At the PET-OMAD, anharmonic (SCPH), at 300 K (on a structure that the potential relaxed and DFT didn't) level, N₄Ta₃ [Pm-3m] (temperature: 300) shows an equilibrium volume at 300 K (SCPH, MLIP) of 11.11 Å³/atom and a vibrational entropy at 300 K from SCPH with a machine-learning potential of 142.1 J/(mol K).